DFT results

Compound & Method & Remark & Thermal diffusivity at 300 K [mm²/s] \\
\hline
amorphous Si57B24Al19 oxide & r2SCAN+rVV10 & a learned potential made the glass; the cells have voids; this method failed its lab check; its conductivities tend to be low & 0.487 \\